DFT results

Within r2SCANh, In2V2O7 [C2/m] is found to have a volume of the unit cell (Z = 2) of 290.4 Å³. Within PET-OMat-S (machine-learned potential), K3Ag3As2 [R-3m] is found to have a unit-cell volume (hexagonal axes, Z = 3) of 695.7 Å³. Within r2SCAN, CuPbSeF [P4/nmm] is found to have a unit cell volume of 147.3 Å³ and a number of atoms in the cell of 8. Na2Sc24Sb6N21 [P-31m] was studied in r2SCAN, where its conventional cell volume (Z = 1) equals 750.5 Å³. Within r2SCAN, Rb2MgCdF6 [Fm-3m] is found to have a cell volume (40 atoms) of 603.2 Å³ and a volume per atom of 15.08 Å³. Within r2SCAN+rVV10, Ta2NbTe6 [C2/m] is found to have a volume of the unit cell of 481.7 Å³ and a number of atoms in the cell of 18. SrCu2S2 [Pnma] was studied in r2SCAN, where its unit-cell volume equals 359.8 Å³ and its number of atoms in the cell equals 20. MgP4Te [Pmn21] was studied in r2SCAN+rVV10, where its volume of the conventional unit cell equals 1088 Å³, its number of atoms in the cell equals 48 and its volume per atom equals 22.67 Å³. Within HSE06, PtIrGe2 [Pmc21] is found to have a volume of the unit cell of 126.1 Å³ and a number of atoms in the cell of 8. Within SCAN, MoN [P-62m] is found to have a conventional cell volume (Z = 3) of 64.65 Å³. Within r2SCAN, CuTi3S6 [R-3] is found to have a cell volume V (hexagonal axes, Z = 3) of 530.4 Å³. Ni2MoO5 [P-1] was studied in r2SCAN+U, where its cell volume equals 375.7 Å³ and its number of formula units Z equals 4. PbSnO3 [P-31c] was studied in r2SCAN, where its unit-cell volume (Z = 4) equals 348.6 Å³. CoRh3Bi4P4 [P1] was studied in r2SCAN, where its unit-cell volume equals 230.7 Å³ and its number of atoms in the cell equals 12. Zr8C4O3 [R-3m] was studied in r2SCAN, where its unit cell volume (hexagonal axes, 45 atoms) equals 606.6 Å³. Within r2SCAN+rVV10, La6CSe5 [C2/m] is found to have a unit cell volume (Z = 2) of 648.2 Å³.